First-principles data

## GaAlN2 [R-3m]
DFT-PBEsol results
lowest optical phonon at the zone centre (negative if imaginary): 194.6 cm⁻¹
mean linear thermal expansion coefficient at 300 K: 8.814 10⁻⁶/K
thermal expansion coefficient across the c axis at 300 K: 8.821 10⁻⁶/K
thermal expansion coefficient along the c axis at 300 K: 8.799 10⁻⁶/K
mean Grüneisen parameter at 300 K: 1.926
heat capacity at constant pressure at 300 K: 73.72 J/(mol K)